Computed values

| Crystal | Space group | Theory | Result |
|---|---|---|---|
| NaAgCrO4 | No. 82 | HSE06 hybrid DFT | unit cell volume 249.4 Å³; number of atoms in the cell 14; volume per atom 17.81 Å³ |
| LiLa3 | No. 221 | DFT (PBEsol) | cell volume V 124.7 Å³; number of formula units Z 1; volume per atom 31.18 Å³ |
| Cs8Cu16V7WSe32 | No. 1 | r2SCAN+rVV10 | volume of the unit cell 1655 Å³; number of atoms in the cell 64; volume per atom 25.86 Å³ |
| Ta6V2Au | No. 71 | HSE06 hybrid DFT | volume of the unit cell 304.8 Å³; number of atoms in the cell 18 |
| MnCo2Pb | No. 225 | SevenNet-0 (machine-learned potential) | unit cell volume 227.9 Å³; number of atoms in the cell 16; volume per atom 14.24 Å³ |
| Au8In2SnPbSb4 | No. 65 | DFT-LDA | volume of the conventional unit cell 712.0 Å³; number of formula units Z 2; volume per atom 22.25 Å³ |
| NbZn6Sn | No. 123 | r2SCAN+SOC | unit cell volume 129.8 Å³; number of atoms in the cell 8 |
| α-Zn3V2O8 | - | r2SCAN+D4 | conventional cell volume (Z = 4) 570.4 Å³ |
| ZrTi2S | No. 63 | r2SCAN meta-GGA | cell volume V (16 atoms) 261.9 Å³; volume per atom 16.37 Å³ |
| PdCuSi3Ge | No. 160 | PET-OMat-S (machine-learned potential) | cell volume V (hexagonal axes) 291.8 Å³; number of atoms in the cell 18 |
| PrZnSbO | P4/nmm | r2SCAN+rVV10 | unit-cell volume (8 atoms) 166.5 Å³ |
| NdIr2Ge2 | P4/nmm | DFT (PBEsol) | unit cell volume 177.5 Å³; number of atoms in the cell 10 |
| RhAgCd2 | Fm-3m | SCAN | unit cell volume (16 atoms) 274.1 Å³ |
| NaLiSn2I6 | No. 146 | DFT (PBEsol) | cell volume (hexagonal axes) 1109 Å³; number of atoms in the cell 30 |
| chalcopyrite CuGaSe2 | No. 122 | r2SCAN meta-GGA | unit-cell volume 349.4 Å³; number of atoms in the cell 16 |
| KCuCdS2 | No. 67 | DFT-LDA | cell volume V 433.9 Å³; number of atoms in the cell 20 |
| ordered Ta0.375Nb0.625 | No. 123 | AM05 | unit-cell volume 139.9 Å³; number of atoms in the cell 8; volume per atom 17.49 Å³ |
| In3PAsSb | Imm2 | DFT (PBE) | volume of the conventional unit cell 368.2 Å³; number of formula units Z 2 |
| Tl2SiCl6 | Fm-3m | DFT (PBEsol) | unit cell volume 878.8 Å³; number of formula units Z 4 |
| BeZn3Se4 | No. 121 | r2SCAN meta-GGA | cell volume V (16 atoms) 339.6 Å³ |
| WSnS4 | No. 156 | optB88-vdW | unit-cell volume (6 atoms) 126.6 Å³ |
| Ru4RhAg | No. 187 | LDA+SOC | unit cell volume 81.73 Å³; number of atoms in the cell 6 |
| NiPd2F6 | No. 14 | r2SCAN+U+rVV10 | cell volume V 228.1 Å³; number of atoms in the cell 18; volume per atom 12.67 Å³ |
| La12CoAuIn4 | No. 189 | optPBE-vdW | unit cell volume 572.6 Å³; number of atoms in the cell 18 |
| anatase-type SnO2 | I41/amd | MACE-MPA-0 (machine-learned potential) | conventional cell volume 169.4 Å³; number of formula units Z 4 |
| ZrCoBi | F-43m | r2SCAN meta-GGA | unit cell volume 236.5 Å³; number of atoms in the cell 12 |
| CoPt3GeSi3 | No. 6 | r2SCAN meta-GGA | unit cell volume 116.0 Å³; number of atoms in the cell 8 |
| Na2InGaTe4 | Fmm2 | DFT (PBEsol) | volume of the conventional unit cell 1140 Å³; number of formula units Z 4; volume per atom 35.62 Å³ |
| AuNiAgIn | F222 | r2SCAN meta-GGA | unit cell volume (16 atoms) 261.7 Å³ |
| wurtzite AlN | P63mc | PET-OMAD-S+D3(BJ) (machine-learned potential) | volume of the conventional unit cell (Z = 2) 41.11 Å³; volume per atom 10.28 Å³ |
| K2TiSiO5 | No. 36 | r2SCAN meta-GGA | cell volume 638.6 Å³; number of formula units Z 4 |
| LiBaNdTe3 | No. 63 | DFT (PBE) | volume of the unit cell 820.3 Å³; number of formula units Z 4; volume per atom 34.18 Å³ |